When monoclinic In<sub>5</sub>NP<sub>3</sub>Sb [Cm] is calculated with GGA-PBEsol, the volume of the unit cell is 497.8 Å³ and the number of formula units Z is 2.
When cubic osmium silicide Os<sub>3</sub>Si [Fm-3m] is calculated with HSE, the volume of the conventional unit cell (Z = 4) is 219.5 Å³ and the volume per atom is 13.72 Å³.
When Lu5Ge3 [P63/mcm] is calculated with MS2, the cell volume is 355.8 Å³, the number of formula units Z is 2 and the volume per atom is 22.24 Å³.
We ran PET-OMAD-S (machine-learned potential) on monoclinic aluminum gallium nitride AlGaN<sub>2</sub> [Cm] and found that its volume of the unit cell is 174.8 Å³, its number of formula units Z is 4 and its volume per atom is 10.93 Å³.
We ran r²SCAN on hexagonal sodium tetrathioarsenate [P6<sub>3</sub>mc] and found that its conventional cell volume (16 atoms) is 435.8 Å³.
When monoclinic Sr<sub>2</sub>Mg(BO<sub>3</sub>)<sub>2</sub> [C2/m] is calculated with r²SCAN, the volume of the unit cell (Z = 2) is 248.8 Å³ and the volume per atom is 11.31 Å³.
We ran r²SCAN+rVV10 on hexagonal lithium aluminum hydride Li<sub>3</sub>Al<sub>2</sub>H<sub>9</sub> [P6<sub>3</sub>/m] and found that its cell volume (28 atoms) is 376.0 Å³.
When monoclinic USb<sub>2</sub>O<sub>6</sub> [C2/m] is calculated with r²SCAN+rVV10, the cell volume V (Z = 2) is 264.1 Å³ and the volume per atom is 14.67 Å³.
When tetragonal W-Ta-Al compound W<sub>2</sub>TaAl [P4<sub>2</sub>/mmc] is calculated with TM, the unit cell volume is 127.0 Å³, the number of formula units Z is 2 and the volume per atom is 15.87 Å³.
When Ti4ZnInO2 [P-6m2] is calculated with r²SCAN, the cell volume is 108.5 Å³ and the number of atoms in the cell is 8.
We ran r²SCAN on AlB2-type yttrium diboride and found that its unit cell volume (Z = 1) is 36.43 Å³.
When orthorhombic Ba-Zn-In-Ga compound BaZnInGa<sub>2</sub> [Imm2] is calculated with GGA-PBEsol, the conventional cell volume (10 atoms) is 230.2 Å³ and the volume per atom is 23.02 Å³.
We ran r²SCAN on hexagonal hafnium molybdenum nitride HfMo<sub>2</sub>N<sub>3</sub> [P6<sub>3</sub>22] and found that its unit cell volume is 127.0 Å³ and its number of formula units Z is 2.
We ran GGA-PBEsol on tetragonal SnGeSi<sub>14</sub> [P-42m] and found that its unit-cell volume is 335.1 Å³, its number of formula units Z is 1 and its volume per atom is 20.94 Å³.
When K3Ag5F16 [P422] is calculated with r²SCAN, the unit cell volume is 375.4 Å³ and the number of formula units Z is 1.
We ran GGA-PBEsol on triclinic Na<sub>4</sub>MoN<sub>2</sub>S<sub>2</sub> [P-1] and found that its unit cell volume is 361.0 Å³ and its number of atoms in the cell is 18.
When orthorhombic La<sub>2</sub>SbTe [Pmmn] is calculated with r²SCAN+rVV10, the unit cell volume is 274.2 Å³, the number of atoms in the cell is 8 and the volume per atom is 34.28 Å³.
When rhombohedral GeNb<sub>2</sub>O<sub>6</sub> [R3] is calculated with GGA-PBEsol, the unit-cell volume (hexagonal axes, 81 atoms) is 1084 Å³.
We ran SevenNet-0 (machine-learned potential) on tetragonal barium lead niobium oxide Ba<sub>2</sub>PbNb<sub>3</sub>O<sub>9</sub> [P4/mmm] and found that its volume of the unit cell is 212.6 Å³ and its number of formula units Z is 1.
When hexagonal tantalum indium sulfide TaInS<sub>2</sub> [P6<sub>3</sub>/mmc] is calculated with GGA-PBE, the cell volume V is 172.5 Å³ and the number of atoms in the cell is 8.
We ran DFT-LDA on cubic niobium gallium fluoride NbGaF<sub>3</sub> [Pm-3m] and found that its cell volume is 71.32 Å³ and its number of formula units Z is 1.
We ran HSE on triclinic LiAgCdSiSe<sub>3</sub>Te [P1] and found that its cell volume V is 210.5 Å³, its number of atoms in the cell is 8 and its volume per atom is 26.31 Å³.
We ran r²SCANh on tetragonal zircon BiVO4 [I41/amd] and found that its volume of the unit cell (24 atoms) is 340.8 Å³.
When HgAgBr2 [R3m] is calculated with GGA-PBEsol, the volume of the unit cell (hexagonal axes, 12 atoms) is 393.6 Å³.